Calculated properties

formula	space group	case	method	remark	result
HfMoS3Te	P3m1	+1.6% biaxial strain in the (0001) plane	r2SCAN+rVV10	without LO-TO splitting	highest Γ-point phonon frequency 384 1/cm
hexagonal LaNi₄Ga₆	P6̄m2, #187	-	DFT-r2SCAN	-	imaginary dielectric function ε_2 (interband only) at 3 eV 13; imaginary dielectric function ε_2 (interband only) at 5 eV 11
(111̄)-oriented monoclinic NbSeBr₃ surface	P2/c, #13	-	r2SCAN+rVV10	-	E_surf 0.21 J/m^2
YCuZrS4	Imma	-	DFT-r2SCAN	-	d_NN(Cu–S) 2.31 Å; d_NN(Zr–S) 2.56 Å; d_NN(Y–S) 2.70 Å
monoclinic ZnTa₂O₆	C2/m, #12	-	DFT-r2SCAN	-	formation energy per atom -2.72 eV atom⁻¹
monoclinic Sr₂Ag₂Ga	C2/m, #12	-	DFT-r2SCAN	-	imaginary dielectric function ε_2 (interband only) at 0.5 eV 76; imaginary dielectric function ε_2 (interband only) at 0.75 eV 39; imaginary dielectric function ε_2 (interband only) at 1 eV 30; imaginary dielectric function ε_2 (interband only) at 1.25 eV 19; imaginary dielectric function ε_2 (interband only) at 1.5 eV 17; imaginary dielectric function ε_2 (interband only) at 2 eV 13
orthorhombic Y₂RuB₆	Pbam, #55	-	DFT-r2SCAN	-	average net Bader charge per Y atom 1.75 e; average net Bader charge per Ru atom -0.04 e; average net Bader charge per B atom -0.58 e
monoclinic LiGaVO₄	C2/m, #12	-	r2SCAN+U shifted to the HSE06 gap	-	refractive index at 589 nm for light polarized along b 2.04; real part of the refractive index at 589 nm with the electric field 21° off the a axis 2.20; index of refraction at 589 nm for light polarized 14° from the c-axis 2.24
hexagonal Gd₃FeAlS₇	P6₃, #173	T = 300 K	DFT-r2SCAN	-	a-axis lattice thermal conductivity 0.57 W/m·K; lattice thermal conductivity κ_l in the b direction 0.57 W/m·K; lattice thermal conductivity κ_l in the c direction 1.0 W/m·K
(101̄1)-oriented trigonal Nb₁₀Si₆C surface	P3̄1m, #162	Nb termination above NbSi	DFT-r2SCAN	-	E_surf 2.56 J/m^2
LaAg(CO3)2	C2/c	-	GW (G0W0 from r2SCAN)	-	calculated VBM–CBM gap 5.99 eV
rhombohedral La₈GeAs₃Te₄	R3̄m, #166	-	r2SCAN+rVV10	-	average net Bader charge per La atom 1.59 e; average net Bader charge per Ge atom -1.92 e; average net Bader charge per As atom -1.79 e; average net Bader charge per Te atom -1.35 e
ordered scheelite-type Bi₃FeMo₂O₁₂	-	-	r2SCAN+U	-	electron density-of-states effective mass 6.4 m₀; N_c at room temperature 4e+20 cm⁻³; separation between the lowest conduction band and the next one of the same spin 0.00 eV; hole eff. mass 5.2 m₀; valence-band density-of-states effective mass 6.1 m₀; valence band effective density of states N_v at room temperature 3.8e+20 cm⁻³
monoclinic V₂Sn₂S₅Se₃	Cm, #8	sheet, layer count 2	r2SCAN+D3(BJ)	-	energy of cleavage 0.36 J/m^2
La3Au3Bi2SbH3	R3	-	HSEsol	-	calculated VBM–CBM gap 0.47 eV
orthorhombic BaP₄Te₂	Pnma, #62	holes	r2SCAN + spin-orbit coupling	The undoped crystal's own electrons and holes change the coefficient by 10 μV/K or more up to 10¹⁸ per cm³ at 900 K, and the second set's often at heavier doping and lower temperature too. Those values hang on the gap, and on giving electrons and holes the same relaxation time. r2SCAN usually makes a gap too narrow. HSE06 gives these bands a gap of 1.64 eV	Seebeck coefficient at room temperature and a carrier concentration of 1e+18 cm⁻³ 582 uV/K; Seebeck coefficient at room temperature and a carrier concentration of 1e+19 cm⁻³ 384 uV/K; Seebeck coefficient at room temperature and a carrier concentration of 1e+20 cm⁻³ 192 uV/K; Seebeck coefficient at room temperature and a carrier concentration of 1e+21 cm⁻³ 35 uV/K